Calculated properties

Calculations on tetragonal Ba$_{5}$Ga$_{2}$Ge (I4/mcm, no. 140) with DFT (r2SCAN) yield a number of interstitial electrons per formula unit of 0.02. With DFT (r2SCAN), we obtain for tetragonal Zr$_{3}$Cu$_{2}$Au (P4mm, no. 99) a number of interstitial electrons per formula unit of 0.27. With DFT (r2SCAN), we obtain for monoclinic Y$_{2}$ScC$_{2}$ (C2/m, no. 12) a number of interstitial electrons per formula unit of 0.20.